Calculated properties

1. Al$_{2}$MgO$_{6}$Sn in R3: rigid-ion Morse (force field) cell volume (hexagonal axes, Z = 3) 292.9 Å³